First-principles data

PtSO4 (Pccm)
functional: HSE
theoretical lowest direct bandgap: 3.14 eV